Calculated properties

Cl6LiNpRb (P-31c)
functional: r2SCAN+U
sizes of spin moments (with spin-orbit coupling, Np): 2.73 μB
net spin moment (with spin-orbit coupling): 2.87 μB per formula unit

CrSi6Ta2 (C222)
functional: r2SCAN
sizes of spin moments (with spin-orbit coupling, Cr): 1.43 μB